DFT results

| compound | symmetry | case | method | result |
|---|---|---|---|---|
| cubic ordered LaAs0.25P0.75 | Pm-3m | temperature: 300, doping: 20 | PBEsol with spin-orbit coupling | n-type conductivity mass at room temperature and a doping level of 10²⁰ cm⁻³ 0.23 m_e; transport effective mass of holes for p = 10²⁰ cm⁻³ at room temperature 0.42 m_e |
| RaTe2 | C2/c | temperature: 300, doping: 20 | r²SCAN | n-type conductivity mass at room temperature and a doping level of 10²⁰ cm⁻³ 0.17 m_e; n-type Fermi surface complexity factor Nv*K* at 10²⁰ cm⁻³ and 300 K 51.7; best-axis power factor S²σ at optimal electron doping at room temperature for a relaxation time of 10 fs 203.0 μW/(cm K²); transport effective mass of holes for p = 10²⁰ cm⁻³ at room temperature 1.15 m_e; Nv*K* for holes (p = 10²⁰ cm⁻³, T = 300 K) 3.5; best-axis power factor S²σ at optimal hole doping at room temperature for a relaxation time of 10 fs 31.7 μW/(cm K²) |